Computed values

When Al1 Ge1 Mn2 (I4/mmm, no. 139) is calculated with LDA, by a search for non-collinear orders, the net moment with spins free to turn is 0.00 μB per formula unit.
We ran r2SCAN+U, by a search for non-collinear orders on Mn1 O6 Os2 (P-31m, no. 162) and found that its net moment with spins free to turn is 1.11 μB per formula unit.
When Li8 Mn3 O15 Ti4 (Cm, no. 8) is calculated with r2SCAN+U, by a search for non-collinear orders, the net moment with spins free to turn is 0.00 μB per formula unit.
We ran r2SCAN+rVV10, by a search for non-collinear orders on CuFe2SnC2O4F12 (C2/c) and found that its net moment with spins free to turn is 3.67 μB per formula unit.